First-principles data

With PBEsol+DMFT, we obtain for the CaRu<sub>4</sub>Ge<sub>6</sub> (001) surface (I-42m) (slab thickness = 9.1 Å) a Sommerfeld parameter γ of 13.82 mJ/(mol K²).

Calculations on Y<sub>2</sub>Pt<sub>3</sub>Si<sub>5</sub> (Ibam) with r2SCAN yield an E above hull of 0.0 meV atom⁻¹, an atomisation energy per atom of 5.89 eV atom⁻¹, a DOS at the Fermi level of 0.23 per eV per atom, a bare Sommerfeld coefficient of 5.5 mJ/(mol K²), a calculated density of 8.84 g/cm³ and a formation energy E<sub>f</sub> calculated with spin–orbit coupling (SOC) of -1.018 eV atom⁻¹.

Calculations on Zr<sub>4</sub>Ag (I4/mmm) with r2SCAN yield an E above hull of 30 meV atom⁻¹, an atomisation energy per atom of 5.15 eV atom⁻¹, a DOS at the Fermi level of 0.79 per eV per atom, a bare Sommerfeld coefficient of 9.35 mJ/(mol K²) and a calculated density of 7.15 g/cm³.

With r2SCAN+U, we obtain for NiAlCrO<sub>4</sub> (P4<sub>1</sub>) a heat capacity at 50 K and constant volume of 8.4 J/(mol K), a heat capacity at 100 K and constant volume of 32.9 J/(mol K), a heat capacity at 200 K and constant volume of 87.5 J/(mol K), a heat capacity at 298 K and constant volume of 122.5 J/(mol K), a heat capacity at 600 K and constant volume of 158.2 J/(mol K) and a heat capacity at 1000 K and constant volume of 168.7 J/(mol K).

Calculations on ZrFeSb (P6<sub>3</sub>mc) with PBEsol+DMFT yield a Sommerfeld parameter γ of 17.448 mJ/(mol K²).

With PBEsol, we obtain for GaBiO<sub>4</sub> (Cmmm) an α<sub>V</sub>/3 (300 K) of 5.383 ppm/K, a Grüneisen parameter at 300 K of 0.960, a heat capacity at 300 K under constant pressure of 118.38 J/(mol K) and an entropy at 298.15 K of 126.60 J/(mol K).

With r2SCAN, we obtain for SrTaAsO6 (P312) a vibrational entropy at 50 K of 16.2 J/(mol K), a vibrational entropy at 100 K of 49.5 J/(mol K), a vibrational entropy at 200 K of 117.0 J/(mol K), a vibrational entropy at 298 K of 175.5 J/(mol K), a vibrational entropy at 600 K of 307.8 J/(mol K) and a vibrational entropy at 1000 K of 415.8 J/(mol K).

With r2SCAN+rVV10, we obtain for Bi<sub>3</sub>TeS<sub>2</sub> (P-3m1) a heat capacity at 50 K and constant volume of 76.8 J/(mol K), a heat capacity at 100 K and constant volume of 118.2 J/(mol K), a heat capacity at 200 K and constant volume of 139.8 J/(mol K), a heat capacity at 298 K and constant volume of 145.2 J/(mol K), a heat capacity at 600 K and constant volume of 148.8 J/(mol K) and a heat capacity at 1000 K and constant volume of 149.4 J/(mol K).

With r2SCAN, we obtain for YCoRuGa2 (I-4m2) an E above hull of 119 meV atom⁻¹, an atomisation energy per atom of 4.56 eV atom⁻¹, a DOS at the Fermi level of 0.38 per eV per atom, a bare Sommerfeld coefficient of 4.50 mJ/(mol K²) and a calculated density of 7.57 g/cm³.

With PBEsol+DMFT, we obtain for ZrPdSi (P-6m2) a Sommerfeld parameter γ of 2.808 mJ/(mol K²).

Calculations on CsPrHgSe<sub>3</sub> (Cmcm) with r2SCAN+rVV10 yield a heat capacity at 50 K and constant volume of 81.0 J/(mol K), a heat capacity at 100 K and constant volume of 122.4 J/(mol K), a heat capacity at 200 K and constant volume of 141.6 J/(mol K), a heat capacity at 298 K and constant volume of 145.8 J/(mol K), a heat capacity at 600 K and constant volume of 148.8 J/(mol K) and a heat capacity at 1000 K and constant volume of 149.4 J/(mol K).

Calculations on β-CoGa (under 3 GPa) with PET-OMAD-S (machine-learned potential) yield an α<sub>V</sub>/3 (300 K) of 11.73 ppm/K, a Grüneisen parameter at 300 K of 2.030, a heat capacity at 300 K under constant pressure of 47.10 J/(mol K) and an entropy at 298.15 K of 56.78 J/(mol K).

With r2SCAN, we obtain for HfNbMn<sub>4</sub> (P-3m1) an E above hull of 4 meV atom⁻¹, an atomisation energy per atom of 4.40 eV atom⁻¹, a DOS at the Fermi level of 0.67 per eV per atom, a bare Sommerfeld coefficient of 9.54 mJ/(mol K²), a calculated density of 8.91 g/cm³ and a formation energy E<sub>f</sub> calculated with spin–orbit coupling (SOC) of -0.122 eV atom⁻¹.

With PBEsol+DMFT, we obtain for PdSnSe<sub>4</sub> (P2/m) a Sommerfeld parameter γ of 1.794 mJ/(mol K²).

Calculations on V<sub>4</sub>CrIr (Cmmm) with r2SCAN yield an E above hull of 52 meV atom⁻¹, an atomisation energy per atom of 5.22 eV atom⁻¹, a DOS at the Fermi level of 0.51 per eV per atom, a bare Sommerfeld coefficient of 7.20 mJ/(mol K²), a calculated density of 9.51 g/cm³ and a formation energy E<sub>f</sub> calculated with spin–orbit coupling (SOC) of -0.338 eV atom⁻¹.

Calculations on BiCuIrO<sub>5</sub> (Cc) with r2SCAN yield an E above hull of 98 meV atom⁻¹, an atomisation energy per atom of 4.33 eV atom⁻¹, a DOS at the Fermi level of 0.15 per eV per atom, a bare Sommerfeld coefficient of 2.88 mJ/(mol K²), a calculated density of 8.61 g/cm³ and a formation energy E<sub>f</sub> calculated with spin–orbit coupling (SOC) of -0.845 eV atom⁻¹.

With r2SCAN, we obtain for FePS (P2/m) an E above hull of 86 meV atom⁻¹, an atomisation energy per atom of 4.08 eV atom⁻¹, a DOS at the Fermi level of 0.10 per eV per atom, a bare Sommerfeld coefficient of 0.69 mJ/(mol K²) and a calculated density of 4.91 g/cm³. In experiments on FePS (arsenopyrite type, P21/c), the density is 4.84 g/cm³ (298 K, X-ray density).

Calculations on BeBr2 (Ibam) with r2SCAN+rVV10 yield a heat capacity at 50 K and constant volume of 27.3 J/(mol K), a heat capacity at 100 K and constant volume of 42.3 J/(mol K), a heat capacity at 200 K and constant volume of 57.3 J/(mol K), a heat capacity at 298 K and constant volume of 64.8 J/(mol K), a heat capacity at 600 K and constant volume of 72.0 J/(mol K) and a heat capacity at 1000 K and constant volume of 73.8 J/(mol K). In experiments on it, the heat capacity is 69.4 J/(mol K) (298 K).

With r2SCAN+U, we obtain for NpCm<sub>2</sub>O<sub>6</sub> (P-3m1) a DOS at the Fermi level of 0.36 per eV per atom, a bare Sommerfeld coefficient of 1.01 ×10⁻⁴ k_B/K per atom, a calculated density of 11.45 g/cm³, a net magnetic moment of 15 μB per formula unit and a N(E<sub>F</sub>) including spin-orbit coupling of 0.41 per eV per atom.

With r2SCAN, we obtain for LaMg<sub>3</sub>Ru (P2<sub>1</sub>/m) an E above hull of 34 meV atom⁻¹, an atomisation energy per atom of 3.22 eV atom⁻¹, a DOS at the Fermi level of 0.57 per eV per atom, a bare Sommerfeld coefficient of 6.70 mJ/(mol K²) and a calculated density of 4.45 g/cm³.

Calculations on TiSnSe<sub>2</sub>Te<sub>2</sub> (P2/m) with PBEsol+DMFT yield a Sommerfeld parameter γ of 6.936 mJ/(mol K²).

With r2SCAN+rVV10, we obtain for amorphous Ge<sub>0.11</sub>Te<sub>0.89</sub> (remark: a learned potential made the glass) a phonon entropy at 300 K of 6.11 k_B per atom and a ZPE of 17.2 meV atom⁻¹.

Calculations on Ba<sub>2</sub>Rh (Fm-3m) with PBEsol+DMFT yield a Sommerfeld parameter γ of 6.666 mJ/(mol K²).

With r2SCAN, we obtain for D019 Fe3Ge (P63/mmc) an E above hull of 37 meV atom⁻¹, an atomisation energy per atom of 4.51 eV atom⁻¹, a DOS at the Fermi level of 0.53 per eV per atom, a bare Sommerfeld coefficient of 5.04 mJ/(mol K²) and a calculated density of 8.13 g/cm³.

With r2SCAN, we obtain for BaNb<sub>2</sub>O<sub>6</sub> (Pbam) a vibrational entropy at 50 K of 18.0 J/(mol K), a vibrational entropy at 100 K of 54.9 J/(mol K), a vibrational entropy at 200 K of 131.4 J/(mol K), a vibrational entropy at 298 K of 194.4 J/(mol K), a vibrational entropy at 600 K of 330.3 J/(mol K) and a vibrational entropy at 1000 K of 440.1 J/(mol K).

With PBEsol+DMFT, we obtain for CrAl (I4<sub>1</sub>/amd) a Sommerfeld parameter γ of 27.24 mJ/(mol K²).

Calculations on CuZn<sub>2</sub>Ga (Cmcm) with r2SCAN yield an E above hull of 68 meV atom⁻¹, an atomisation energy per atom of 2.44 eV atom⁻¹, a DOS at the Fermi level of 0.28 per eV per atom, a bare Sommerfeld coefficient of 2.68 mJ/(mol K²) and a calculated density of 7.61 g/cm³.

With r2SCAN, we obtain for Pd13Se2 (P-1) an E above hull of 39 meV atom⁻¹, an atomisation energy per atom of 3.97 eV atom⁻¹, a DOS at the Fermi level of 0.81 per eV per atom, a bare Sommerfeld coefficient of 28.8 mJ/(mol K²) and a calculated density of 11.04 g/cm³.

With r2SCAN, we obtain for AgCuO<sub>2</sub> (P2/m) an E above hull of 46 meV atom⁻¹, an atomisation energy per atom of 3.58 eV atom⁻¹, a DOS at the Fermi level of 0.23 per eV per atom, a bare Sommerfeld coefficient of 2.16 mJ/(mol K²) and a calculated density of 6.97 g/cm³.

With r2SCAN, we obtain for Heusler Ni<sub>2</sub>MnSn a vibrational entropy at 50 K of 14.8 J/(mol K), a vibrational entropy at 100 K of 48.0 J/(mol K), a vibrational entropy at 200 K of 102.8 J/(mol K), a vibrational entropy at 298 K of 139.6 J/(mol K), a vibrational entropy at 600 K of 207.6 J/(mol K) and a vibrational entropy at 1000 K of 258.0 J/(mol K).

With PBEsol+DMFT, we obtain for Ti6Co7 (R-3m) a Sommerfeld parameter γ of 67.12 mJ/(mol K²).

With r2SCAN, we obtain for the Fe<sub>3</sub>Sn<sub>2</sub> phase a ΔV/V on formation from the elements of -9.06 %, an enthalpy of formation from the elements of 9.85 kJ/mol and an energy relative to the lowest-energy decomposition products of 10.0 kJ/mol.